With r2SCAN, we obtain for cubic Au3Ga (Pm-3m, no. 221) a unit cell volume of 68.52 Å³ and a number of atoms in the cell of 4.